Calculated properties

HSE06 predicts that C<sub>4</sub>H<sub>6</sub>O<sub>4</sub>Zn (P2<sub>1</sub>/c) has a theoretical electronic band gap of 6.9 eV.
HSE06 gives ordered Sc<sub>0.125</sub>Al<sub>0.875</sub>N(001) surface (Cm) (top layer Al<sub>2</sub>N, then N, from the bulk band edges) a surface IP of 7.0 eV.